DFT results

Crystal & Symmetry & Method & Result \\
\hline
Mg$_{2}$CdTeSe$_{2}$ & Cmc2$_{1}$ & r²SCAN+rVV10 & conventional cell volume 692.6 Å³; number of formula units Z 4; volume per atom 28.86 Å³ \\
Pr$_{3}$Tl$_{5}$ & Cmcm & r2SCAN & unit cell volume (Z = 4) 929.0 Å³ \\
CaPd2P2 & I4/mmm & PBE & volume of the conventional unit cell (10 atoms) 171.2 Å³ \\
AgAu$_{2}$Sb & Pmmm & r²SCAN-L & unit cell volume 88.83 Å³; number of formula units Z 1; volume per atom 22.21 Å³ \\
W$_{3}$MoO$_{12}$ & Pmm2 & PET-OMat-S (machine-learned potential) & volume of the unit cell 228.9 Å³; number of atoms in the cell 16 \\
BaIrSn & P2$_{1}$/c & r2SCAN & unit cell volume 356.0 Å³; number of atoms in the cell 12; volume per atom 29.67 Å³ \\
AuGaAl & F-43m & SevenNet-0 (machine-learned potential) & unit-cell volume 229.8 Å³; number of atoms in the cell 12; volume per atom 19.15 Å³ \\
NaSrCoH$_{6}$ & F-43m & SCAN & cell volume (Z = 4) 376.0 Å³ \\